monoclinic Ta2Se2S (P21/m, monoclinic) | r²SCAN | total spin moment per formula unit: 0.00 μB
tetragonal SrYFe2O5 (P4/mmm, tetragonal) | WC (remark: other calculations of this phase find no net moment) | total spin moment per formula unit: 7.22 μB
CsKMnH6 (F-43m) | PBEsol (remark: another spin order may be lower) | total spin moment per formula unit: 3.00 μB
orthorhombic KScRu2O6 (Imm2, orthorhombic) | r²SCAN (remark: another spin order may be lower) | total spin moment per formula unit: 4.0 μB